Simulation summary

[DFT (r2SCAN)] LaPtAs (space group P63/mmc, hexagonal): unit-cell volume (Z = 2) = 135.5 Å³
[DFT (PBEsol)] NiPdPt2Sn2 (space group Pm, monoclinic): unit-cell volume (Z = 1) = 98.18 Å³